DFT results

Within r2SCAN+U, BiCoFeO5 [Pbam] is found to have an absolute value of eQV_zz/h at the cobalt nucleus of 6.97 MHz, a position of the highest-frequency peak in the cobalt NQR spectrum of 1.47 MHz, an EFG Vzz (Fe) of -2.15 ×10²¹ V/m² and an electric field gradient asymmetry η at the iron nucleus of 0.92.
Pt5Cu2Ge [Pbam] was studied in DFT (r2SCAN), where its absolute value of eQV_zz/h at the germanium nucleus equals 32.4 MHz and its position of the highest-frequency peak in the germanium NQR spectrum equals 5.34 MHz.
Within DFT (r2SCAN), TiPdCu₂Zn [P2₁/m, no. 11] is found to have an absolute value of eQV_zz/h at the palladium nucleus of 74.6 MHz, a position of the highest-frequency peak in the palladium NQR spectrum of 21.8 MHz, an EFG Vzz (Zn) of 1.22 ×10²¹ V/m², an electric field gradient asymmetry η at the zinc nucleus of 0.42, an absolute value of eQV_zz/h at the zinc nucleus of 3.59 MHz and a position of the highest-frequency peak in the zinc NQR spectrum of 1.04 MHz.
LaMgPd2P2 [P-3m1] was studied in DFT (r2SCAN), where its absolute value of eQV_zz/h at the magnesium nucleus equals 1.21 MHz, its position of the highest-frequency peak in the magnesium NQR spectrum equals 0.364 MHz, its EFG Vzz (P) equals -1.45 ×10²¹ V/m² and its electric field gradient asymmetry η at the phosphorus nucleus equals 0.00.
TlSrSbI₆ [P312, no. 149] was studied in r2SCAN+rVV10, where its absolute value of eQV_zz/h at the iodine nucleus equals 649 MHz and its position of the highest-frequency peak in the iodine NQR spectrum equals 188 MHz.
Within r2SCAN+rVV10, C₁₀H₁₀Cl₂N₂OS [P1̄, no. 2] is found to have an absolute value of eQV_zz/h at the sulfur nucleus of 33.7 MHz and a position of the highest-frequency peak in the sulfur NQR spectrum of 18.7 MHz.
Ca₂NiRuGe₂ [P4̄m2, no. 115] was studied in DFT (r2SCAN), where its absolute value of eQV_zz/h at the nickel nucleus equals 4.28 MHz, its position of the highest-frequency peak in the nickel NQR spectrum equals 2.14 MHz, its EFG Vzz (Ru) equals -2.08 ×10²¹ V/m², its electric field gradient asymmetry η at the ruthenium nucleus equals 0.00, its absolute value of eQV_zz/h at the ruthenium nucleus equals 23.2 MHz and its position of the highest-frequency peak in the ruthenium NQR spectrum equals 6.95 MHz.
Within r2SCAN+U, CuHgZnF₆ [C2/c, no. 15] is found to have an absolute value of eQV_zz/h at the zinc nucleus of 4.39 MHz and a position of the highest-frequency peak in the zinc NQR spectrum of 1.25 MHz.